First-principles data

crystal & space group & method & shortest Ni–Ni distance [angstrom] & nearest-neighbour Sc–Ni distance [angstrom] & nearest-neighbour Ni–Rh distance [angstrom] \\
\hline
Sc$_{3}$Ni$_{8}$Rh & #160 & DFT-r2SCAN & 2.36 & 2.67 & 2.72 \\